Computed values

orthorhombic TiSiC2 [Pmm2] by rev-vdW-DF2 → unit cell volume (4 atoms) 45.05 Å³
orthorhombic CdB4Ge [Pmmm] by PBE → unit cell volume (6 atoms) 65.52 Å³
rhombohedral LiBiS2 [R-3m] by r²SCAN+rVV10 → unit cell volume (hexagonal axes, 12 atoms) 254.2 Å³
Rb2USe3S [Immm] by r²SCAN+rVV10 → unit cell volume (Z = 2) 471.4 Å³
BeCuInSe3 [Cm] by r²SCAN → unit cell volume (Z = 2) 262.6 Å³
orthorhombic ordered Mg0.5Zn0.5Te [Pmn2_1] by LDA → unit cell volume (8 atoms) 242.1 Å³
Y3N2 [R-3m] by r²SCAN+rVV10 → unit cell volume (hexagonal axes) 275.1 Å³, number of formula units Z 3, volume per atom 18.34 Å³
orthorhombic LaTiNi [Pnma] by PBEsol → unit cell volume 236.2 Å³, number of formula units Z 4
Ag6Mo10O33 [P-1] by RPBE (remark: it relaxed far from the starting structure) → unit cell volume 1007 Å³, number of formula units Z 1
orthorhombic GeAs2 [Pnnm] by r²SCAN → unit cell volume 128.3 Å³, number of atoms in the cell 6, volume per atom 21.38 Å³
orthorhombic Hf3NbCN3 [Pmmm] by MS0 → unit cell volume 91.55 Å³, number of atoms in the cell 8, volume per atom 11.44 Å³
orthorhombic ordered Al0.5In0.5N [Pmc2_1] by r²SCAN → unit cell volume 102.2 Å³, number of atoms in the cell 8, volume per atom 12.77 Å³